formula & space group & functional & result & lab value \\
\hline
GaNi$_5$Mg$_2$B$_2$ & P4/mbm & DFT (r2SCAN) & energy above hull (E$_{hull}$) 7 meV per atom; cohesive energy of the solid 4.56 eV/atom; density of states at the Fermi energy 0.62 per eV per atom; γ$_{band}$ 14.5 mJ/(mol K²); D$_{calc}$ 6.60 g/cm^3 & - \\
Ga$_2$NiY$_2$ & C2/m & DFT (r2SCAN) & energy above hull (E$_{hull}$) 20 meV per atom; cohesive energy of the solid 4.39 eV/atom; density of states at the Fermi energy 0.54 per eV per atom; γ$_{band}$ 6.40 mJ/(mol K²); D$_{calc}$ 6.12 g/cm^3 & - \\
Au$_6$ZrHf$_2$ & C2/m & DFT (r2SCAN) & energy above hull (E$_{hull}$) 54 meV per atom; cohesive energy of the solid 4.88 eV/atom; density of states at the Fermi energy 0.52 per eV per atom; γ$_{band}$ 11.07 mJ/(mol K²); D$_{calc}$ 16.05 g/cm^3; formation enthalpy with spin-orbit coupling -0.589 eV/atom & - \\
Sr$_8$GeBi$_5$ & I$\bar{4}$ & r2SCAN+rVV10 & energy above hull (E$_{hull}$) 80 meV per atom; cohesive energy of the solid 3.30 eV/atom; density of states at the Fermi energy 0.41 per eV per atom; γ$_{band}$ 13.6 mJ/(mol K²); D$_{calc}$ 5.95 g/cm^3; formation enthalpy with spin-orbit coupling -0.988 eV/atom & - \\
Al$_2$InBa$_8$ & Immm & DFT (r2SCAN) & energy above hull (E$_{hull}$) 66 meV per atom; cohesive energy of the solid 2.51 eV/atom; density of states at the Fermi energy 0.48 per eV per atom; γ$_{band}$ 12.4 mJ/(mol K²); D$_{calc}$ 4.41 g/cm^3 & - \\
TaNb14Fe & P4/mmm & DFT (r2SCAN) & energy above hull (E$_{hull}$) 31 meV per atom; cohesive energy of the solid 6.40 eV/atom; density of states at the Fermi energy 1.17 per eV per atom; γ$_{band}$ 44.0 mJ/(mol K²); D$_{calc}$ 9.06 g/cm^3; formation enthalpy with spin-orbit coupling 0.019 eV/atom & - \\
Pt$_8$PdCa$_2$Sr & R$\bar{3}$m & DFT (r2SCAN) & energy above hull (E$_{hull}$) 42 meV per atom; cohesive energy of the solid 5.41 eV/atom; density of states at the Fermi energy 0.59 per eV per atom; γ$_{band}$ 16.7 mJ/(mol K²); D$_{calc}$ 13.63 g/cm^3; formation enthalpy with spin-orbit coupling -0.762 eV/atom & - \\
Cr$_4$GaSe$_8$ & F$\bar{4}$3m & DFT (r2SCAN) & energy above hull (E$_{hull}$) 4 meV per atom; cohesive energy of the solid 3.63 eV/atom; density of states at the Fermi energy 0.64 per eV per atom; γ$_{band}$ 19.8 mJ/(mol K²); D$_{calc}$ 5.35 g/cm^3 & - \\
InCuY & Pmma & DFT (r2SCAN) & energy above hull (E$_{hull}$) 26 meV per atom; cohesive energy of the solid 3.95 eV/atom; density of states at the Fermi energy 0.49 per eV per atom; γ$_{band}$ 3.45 mJ/(mol K²); D$_{calc}$ 7.00 g/cm^3 & - \\
Ni$_6$Nd$_3$Si$_2$ & Im$\bar{3}$m & DFT (r2SCAN) & energy above hull (E$_{hull}$) 33 meV per atom; density of states at the Fermi energy 0.38 per eV per atom; γ$_{band}$ 9.9 mJ/(mol K²); D$_{calc}$ 7.95 g/cm^3 & - \\
Co$_2$TaZr & Amm2 & DFT (r2SCAN) & energy above hull (E$_{hull}$) 101 meV per atom; cohesive energy of the solid 5.94 eV/atom; density of states at the Fermi energy 0.73 per eV per atom; γ$_{band}$ 6.84 mJ/(mol K²); D$_{calc}$ 10.72 g/cm^3; formation enthalpy with spin-orbit coupling -0.167 eV/atom & - \\
Cu$_8$Sc$_3$Y & P3m1 & DFT (r2SCAN) & energy above hull (E$_{hull}$) 30 meV per atom; cohesive energy of the solid 4.16 eV/atom; density of states at the Fermi energy 0.67 per eV per atom; γ$_{band}$ 19.0 mJ/(mol K²); D$_{calc}$ 6.65 g/cm^3 & - \\
LaIn2Sb2 & Cmcm & r2SCAN+rVV10 & energy above hull (E$_{hull}$) 72 meV per atom; cohesive energy of the solid 3.64 eV/atom; density of states at the Fermi energy 0.28 per eV per atom; γ$_{band}$ 3.30 mJ/(mol K²); D$_{calc}$ 6.99 g/cm^3; formation enthalpy with spin-orbit coupling -0.619 eV/atom & - \\
Zn$_2$Pu & Fd$\bar{3}$m & DFT (r2SCAN) & energy above hull (E$_{hull}$) 41 meV per atom; cohesive energy of the solid 2.34 eV/atom; density of states at the Fermi energy 0.71 per eV per atom; γ$_{band}$ 5.01 mJ/(mol K²); D$_{calc}$ 11.04 g/cm^3; formation enthalpy with spin-orbit coupling -0.256 eV/atom & density 10.54 g/cm³ (Cu2Mg type, X-ray density) \\
AuAg$_5$F$_2$ & I4/mmm & DFT (r2SCAN) & energy above hull (E$_{hull}$) 28 meV per atom; cohesive energy of the solid 3.07 eV/atom; density of states at the Fermi energy 0.16 per eV per atom; γ$_{band}$ 2.96 mJ/(mol K²); D$_{calc}$ 10.54 g/cm^3; formation enthalpy with spin-orbit coupling -0.625 eV/atom & - \\
Y3Pt4Ga7 & C2/m & DFT (r2SCAN) & energy above hull (E$_{hull}$) 22 meV per atom; cohesive energy of the solid 4.89 eV/atom; density of states at the Fermi energy 0.43 per eV per atom; γ$_{band}$ 14.3 mJ/(mol K²); D$_{calc}$ 10.01 g/cm^3; formation enthalpy with spin-orbit coupling -0.954 eV/atom & - \\
SrRu2GeAs & I4mm & DFT (r2SCAN) & energy above hull (E$_{hull}$) 0.0 meV per atom; cohesive energy of the solid 4.90 eV/atom; density of states at the Fermi energy 0.46 per eV per atom; γ$_{band}$ 5.50 mJ/(mol K²); D$_{calc}$ 7.56 g/cm^3 & - \\
Nb$_3$InBa$_4$O$_{12}$ & Im$\bar{3}$m & DFT (r2SCAN) & energy above hull (E$_{hull}$) 67 meV per atom; cohesive energy of the solid 6.18 eV/atom; density of states at the Fermi energy 0.26 per eV per atom; γ$_{band}$ 12.4 mJ/(mol K²); D$_{calc}$ 6.67 g/cm^3 & - \\
InAg$_3$Ca$_2$Ge$_4$ & P$\bar{4}$m2 & DFT (r2SCAN) & energy above hull (E$_{hull}$) 87 meV per atom; cohesive energy of the solid 3.34 eV/atom; density of states at the Fermi energy 0.25 per eV per atom; γ$_{band}$ 6.0 mJ/(mol K²); D$_{calc}$ 6.32 g/cm^3 & - \\
Pt8Cu2Sn & C2/m & DFT (r2SCAN) & energy above hull (E$_{hull}$) 56 meV per atom; cohesive energy of the solid 5.32 eV/atom; density of states at the Fermi energy 0.75 per eV per atom; γ$_{band}$ 19.5 mJ/(mol K²); D$_{calc}$ 18.1 g/cm^3; formation enthalpy with spin-orbit coupling -0.161 eV/atom & - \\
PtLa$_3$ & Cmcm & DFT (r2SCAN) & energy above hull (E$_{hull}$) 41 meV per atom; cohesive energy of the solid 5.03 eV/atom; density of states at the Fermi energy 1.32 per eV per atom; γ$_{band}$ 12.44 mJ/(mol K²); D$_{calc}$ 7.84 g/cm^3; formation enthalpy with spin-orbit coupling -0.651 eV/atom & - \\
Zr$_5$P$_2$Se$_4$ & R$\bar{3}$m & r2SCAN+rVV10 & energy above hull (E$_{hull}$) 56 meV per atom; cohesive energy of the solid 5.91 eV/atom; density of states at the Fermi energy 0.27 per eV per atom; γ$_{band}$ 7.0 mJ/(mol K²); D$_{calc}$ 6.05 g/cm^3 & - \\
Ga$_4$CuY & Cmcm & DFT (r2SCAN) & energy above hull (E$_{hull}$) 40 meV per atom; cohesive energy of the solid 3.64 eV/atom; density of states at the Fermi energy 0.31 per eV per atom; γ$_{band}$ 4.32 mJ/(mol K²); D$_{calc}$ 6.86 g/cm^3 & - \\
Y5BiTe4 & I4/mmm & r2SCAN+rVV10 & energy above hull (E$_{hull}$) 24 meV per atom; cohesive energy of the solid 4.90 eV/atom; density of states at the Fermi energy 0.54 per eV per atom; γ$_{band}$ 12.8 mJ/(mol K²); D$_{calc}$ 6.58 g/cm^3; formation enthalpy with spin-orbit coupling -1.459 eV/atom & - \\
PtPdHf$_2$ & Amm2 & DFT (r2SCAN) & energy above hull (E$_{hull}$) 0.0 meV per atom; cohesive energy of the solid 6.59 eV/atom; density of states at the Fermi energy 0.48 per eV per atom; γ$_{band}$ 4.48 mJ/(mol K²); D$_{calc}$ 14.72 g/cm^3; formation enthalpy with spin-orbit coupling -0.960 eV/atom & - \\
Cr$_5$Se$_8$ & C2/m & DFT (r2SCAN) & energy above hull (E$_{hull}$) 4 meV per atom; cohesive energy of the solid 3.69 eV/atom; density of states at the Fermi energy 0.29 per eV per atom; γ$_{band}$ 8.7 mJ/(mol K²); D$_{calc}$ 5.56 g/cm^3 & - \\
Ca8Ag2Ga & Cm & DFT (r2SCAN) & energy above hull (E$_{hull}$) 84 meV per atom; cohesive energy of the solid 2.46 eV/atom; density of states at the Fermi energy 0.59 per eV per atom; γ$_{band}$ 15.2 mJ/(mol K²); D$_{calc}$ 2.68 g/cm^3 & - \\
Pt$_2$Ir$_4$Rh$_3$ & C2/m & DFT (r2SCAN) & energy above hull (E$_{hull}$) 26 meV per atom; cohesive energy of the solid 6.25 eV/atom; density of states at the Fermi energy 1.15 per eV per atom; γ$_{band}$ 24.39 mJ/(mol K²); D$_{calc}$ 18.97 g/cm^3; formation enthalpy with spin-orbit coupling -0.016 eV/atom & - \\
Pt$_3$NiSr$_2$Ge$_4$ & P$\bar{4}$m2 & DFT (r2SCAN) & energy above hull (E$_{hull}$) 22 meV per atom; cohesive energy of the solid 4.84 eV/atom; density of states at the Fermi energy 0.47 per eV per atom; γ$_{band}$ 11.1 mJ/(mol K²); D$_{calc}$ 9.59 g/cm^3; formation enthalpy with spin-orbit coupling -0.745 eV/atom & - \\
GaIn$_4$IrLa & P4/mmm & DFT (r2SCAN) & energy above hull (E$_{hull}$) 54 meV per atom; cohesive energy of the solid 3.86 eV/atom; density of states at the Fermi energy 0.32 per eV per atom; γ$_{band}$ 5.32 mJ/(mol K²); D$_{calc}$ 8.70 g/cm^3; formation enthalpy with spin-orbit coupling -0.503 eV/atom & - \\
Al$_2$Zn$_7$Sc$_3$ & R$\bar{3}$m & DFT (r2SCAN) & energy above hull (E$_{hull}$) 53 meV per atom; cohesive energy of the solid 2.80 eV/atom; density of states at the Fermi energy 0.62 per eV per atom; γ$_{band}$ 17.5 mJ/(mol K²); D$_{calc}$ 5.47 g/cm^3 & - \\
BiRuSc$_2$ & P4/mmm & DFT (r2SCAN) & energy above hull (E$_{hull}$) 124 meV per atom; cohesive energy of the solid 4.74 eV/atom; density of states at the Fermi energy 0.28 per eV per atom; γ$_{band}$ 2.64 mJ/(mol K²); D$_{calc}$ 7.85 g/cm^3; formation enthalpy with spin-orbit coupling -0.562 eV/atom & - \\